r2SCAN+rVV10 shifted to the HSE06 gap run on CaBiSe2F (P4/nmm) finished: calculated absorption onset relative to the band gap = 0.02 eV, direct absorption onset at α = 10 μm⁻¹ = 1.40 eV, ideal solar cell efficiency η (thickness L = 0.5 μm, direct absorption) = 30.7 %
DFT-r2SCAN run on lithium plutonium sulfide LiPuS2 (R-3m, #166) finished: energy above hull (E_hull) = 14 meV/atom, cohesive energy (E_coh) = 4.59 eV per atom, ρ = 6.07 g/cm3, ΔHf (incl. SOC) = -1.891 eV per atom
DFT-PBEsol run on calcium platinum aluminum silicide CaPt2AlSi (P4/nmm, #129), (100)-oriented surface, 8.3 Å thick film finished: surface energy per unit area = 1.25 J m⁻²
DFT-r2SCAN run on Ca2HfTaAs4 (P2/m) finished: Ca-3d N(EF) per eV per Ca atom = 0.12, Hf-5d N(EF) per eV per Hf atom = 0.42, Ta-5d N(EF) per eV per Ta atom = 1.11, As-4s N(EF) per eV per As atom = 0.006, As-4p N(EF) per eV per As atom = 0.12
DFT-r2SCAN run on magnesium cobalt boride MgCo2B2 (Fddd, #70) finished: plasma energy ħω_p = 1.63 eV, Fermi velocity vF (rms) = 3.68 ×10⁵ m/s, figure of merit ρ0λ = 72.6 ×10⁻¹⁶ Ω m², smallest intraband plasma frequency = 0.90 eV, maximum plasma frequency = 2.13 eV, resistivity × MFP along the best axis = 45.1 ×10⁻¹⁶ Ω m²
r2SCAN+rVV10 run on Li2O (111) [Fm-3m]/Te4O9 (0001) [R-3] junction finished: work of interfacial separation = 0.57 J m⁻², shortest interatomic distance across the interface = 2.00 Å, interfacial dipole shift = -1.15 eV
r2SCAN+rVV10 run on film of Rh (111) on rock salt-structured VN (001) finished: work of separation (WoS) = 2.64 J m⁻², work of adhesion Wad (at most 2γ_metal) = 2.64 J m⁻², contact angle = 90.5 °, interface spacing = 2.02 Å
DFT-r2SCAN run on Nb-V-In compound NbV2In (P4/mmm, #123) finished: average interband contribution to Im(ε) in the 800–2500 nm range = 25
DFT-PBEsol run on cesium silver rhodium chloride Cs2AgRhCl6 (P-3m1, #164) (remark: without LO-TO splitting) finished: ω_max(Γ) = 314 cm⁻¹
OFR2 run on Co-Ni-Cu compound Co3NiCu8 (P-3m1, #164) finished: magnetic moment = 0.43 μB/atom
DFT-HSE06 run on anticotunnite lithium oxide(001) surface, terminated by Li over O, from the bulk band edges finished: surface EA = -2.94 eV
DFT-r2SCAN run on V5Pt4Ga (P4/mmm) finished: magnetic moment = 0.00 μB/atom
DFT-r2SCAN run on Pd-Pt-Al compound PdPt9Al2 (P4/mmm, #123) finished: absorption cross section per unit volume of a small sphere in water from 400 to 700 nm = 14 μm²/μm³, absorption cross section per unit volume of a small sphere in water from 700 to 1350 nm = 3.6 μm²/μm³
r2SCAN+rVV10 run on Fddd BaAu2P4(011) on P42/m La2Pd2O5(100) finished: work of interfacial separation = 1.32 J m⁻², shortest interatomic distance across the interface = 1.61 Å, interfacial dipole shift = 1.63 eV
r2SCAN+rVV10 run on sulfur trioxide (P21/c, #14), neutral O vacancy (V(O)), 4e site (0.29, 0.2, 0.44), under O-rich conditions finished: ΔEf without atomic relaxation = 1.99 eV, change in total magnetization = 0.0 μB
r2SCAN with HSE06 band edges run on columbite-type zinc metavanadate, F incorporated on the O sublattice (F(O)), Wyckoff position 8d at (0.25, 0.36, 0.4) (remark: further charges may be stable) finished: unpaired electron number in the q = +1 state = 0.00, unpaired electron number in the q = 0 state = 1
DFT-r2SCAN run on indium niobate (Pnc2, #30) finished: calculated Eg of the non-polar reference phase = 2.63 eV
DFT-r2SCAN run on Ta6NbRu2 (C2/m) finished: density of states at the Fermi level with spin-orbit coupling = 0.60 per eV per atom, E_coh (SOC) = 7.32 eV per atom
r2SCAN+rVV10 run on BaSiSb2(110) surface (I-42d, #122) finished: surface energy per unit area = 0.51 J m⁻²
r2SCAN+rVV10 run on calcium bismuth selenide Ca2Bi2Se5 (P-3m1, #164) finished: rms thermal displacement of Ca atoms parallel to c at 298 K = 0.103 Å, r.m.s. amplitude of thermal vibration of Ca transverse to the c-axis at T = 298 K = 0.095 Å, rms thermal displacement of Bi atoms parallel to c at 298 K = 0.123 Å, r.m.s. amplitude of thermal vibration of Bi transverse to the c-axis at T = 298 K = 0.103 Å, rms thermal displacement of Se atoms parallel to c at 298 K = 0.105 Å, r.m.s. amplitude of thermal vibration of Se transverse to the c-axis at T = 298 K = 0.096 Å
DFT-r2SCAN run on calcium nickel platinum antimonide Ca2NiPt4Sb3 (P-4m2, #115) finished: ΔEf = -0.69 eV per atom
DFT-r2SCAN run on Ca3Mg7Al2 (R-3m) finished: average volume per atom = 25.8 Å^3/atom
DFT-r2SCAN run on scandium aluminum oxide Sc3AlO6 (Cmc21, #36) finished: energy above hull (E_hull) = 73 meV/atom, cohesive energy (E_coh) = 6.92 eV per atom, ρ = 3.94 g/cm3
DFT-r2SCAN run on Nb-Ni-Ir compound NbNiIr (P63/mmc, #194) finished: average net Bader charge per Nb atom = 1.48 e, average net Bader charge per Ni atom = -0.40 e, average net Bader charge per Ir atom = -1.08 e